huntite-type HoAl3(BO3)4, vacancy on the Ho sublattice
functional: r2SCAN with HSE06 band edges
non-4f unpaired-electron count for net charge -2: 1
non-4f unpaired-electron count for net charge -3: 0.00

fergusonite TbTaO4, interstitial Tb
functional: r2SCAN with HSE06 band edges
remark: further charges may be stable
non-4f unpaired-electron count for net charge +3: 0.00
non-4f unpaired-electron count for net charge +2: 1
non-4f unpaired-electron count for net charge +1: 0.00
non-4f unpaired-electron count for net charge 0: 1